Calculated properties

crystal  space group  functional  remark  result
wurtzite ILi  -  GGA-PBEsol  -  cell volume 127.3 Å³; number of formula units Z 2
MnWO4  P2/c  optB88-vdW  -  unit cell volume (12 atoms) 137.2 Å³
Sr2ScNbO6  Fm-3m  GGA-PBEsol  -  conventional cell volume 523.7 Å³; number of atoms in the cell 40
monoclinic AlGaInN6Sc3  #8  r²SCAN  -  unit-cell volume (24 atoms) 258.3 Å³
tetragonal AsTeU  #129  SevenNet-l3i5 (machine-learned potential)  -  unit cell volume (6 atoms) 150.8 Å³; volume per atom 25.13 Å³
hexagonal As2S3Y4  #187  r²SCAN  -  unit cell volume (9 atoms) 230.4 Å³
W5NiIr4  Pmma  r²SCAN  -  volume of the unit cell (20 atoms) 290.8 Å³
tetragonal Cu2Li3MgSi2  #115  r²SCAN  -  unit cell volume 104.8 Å³; number of atoms in the cell 8; volume per atom 13.10 Å³
wurtzite GaP  -  r²SCAN  -  volume of the unit cell 80.91 Å³; number of atoms in the cell 4
β-F2Pb  -  RPBE  -  cell volume (12 atoms) 225.6 Å³
monoclinic Mg2OS4Zn3  #5  GGA-PBEsol  -  conventional cell volume (Z = 2) 366.2 Å³; volume per atom 18.31 Å³
tetragonal CuIn2LiTe4  #121  PBE0-1/3  -  unit cell volume (16 atoms) 501.9 Å³
tetragonal Hg2SeTe  #115  PBE+D3(BJ)  -  cell volume V 129.1 Å³; number of formula units Z 1; volume per atom 32.26 Å³
tetragonal Nb2ScSi2  #127  HSE12s  -  conventional cell volume 162.4 Å³; number of atoms in the cell 10
RbMgBi  P4/nmm  r2SCAN+rVV10  -  unit cell volume 211.1 Å³; number of formula units Z 2
trigonal C5Ge11  #156  r²SCAN  -  unit cell volume (16 atoms) 277.5 Å³
Ag6SiO4(SO4)  I41/amd  r²SCAN  -  unit cell volume 867.8 Å³; number of formula units Z 4
rhombohedral COZr2  #166  LDA  -  cell volume (hexagonal axes, Z = 3) 144.9 Å³
orthorhombic Al2Ga2N3P  #35  MS0  -  unit-cell volume 207.1 Å³; number of formula units Z 2
tetragonal PPd5Sc  #123  GGA-PBEsol  -  cell volume 105.1 Å³; number of formula units Z 1
monoclinic HfMgSe4Tl2  #15  r2SCAN+rVV10  -  conventional cell volume 819.5 Å³; number of atoms in the cell 32
Bi4ZnCdS8  I-4  PBE+D3  -  conventional cell volume 734.8 Å³; number of formula units Z 2
monoclinic Ge7HfS48Si16  #5  r2SCANh  -  volume of the conventional unit cell 3311 Å³; number of formula units Z 2; volume per atom 22.99 Å³
trigonal CMoTi  #156  GGA-PBEsol  -  unit cell volume (3 atoms) 36.92 Å³
rhombohedral F7NaY2  #166  r²SCAN  -  unit cell volume (hexagonal axes, Z = 3) 422.1 Å³
cubic Cr4MnNiSe8  #216  r²SCAN  doubtful  cell volume V (Z = 4) 1156 Å³; volume per atom 20.64 Å³
Ba2AsH  P4/nmm  r2SCANh  -  conventional cell volume (8 atoms) 229.6 Å³
trigonal CdO6SeTi  #163  GGA-PBEsol  -  cell volume V 207.8 Å³; number of formula units Z 2
monoclinic CsH2O4P  #4  r²SCAN  -  volume of the conventional unit cell (Z = 2) 234.8 Å³
orthorhombic Ni2Sc2Si3  #63  r²SCAN  -  volume of the conventional unit cell (28 atoms) 409.9 Å³; volume per atom 14.64 Å³
tetragonal GeHg2P4Sn  #82  mBEEF  -  volume of the conventional unit cell (16 atoms) 380.4 Å³
monoclinic Cu2HgSSiTe3  #8  PET-OMAD-S (machine-learned potential)  -  cell volume 400.9 Å³; number of atoms in the cell 16; volume per atom 25.06 Å³